DFT results

r2SCAN run on yttrium boride YB₁₂ (Fm-3m) finished: optical reflectivity R at 450 nm = 37 %, optical reflectivity R at 550 nm = 33 %, optical reflectivity R at 633 nm = 29 %, optical reflectivity R at 650 nm = 27 %
PBEsol run on intermetallic WRu₂Ni (P4/mmm) finished: lowest zone-center optical phonon frequency (negative if imaginary) = 119.1 1/cm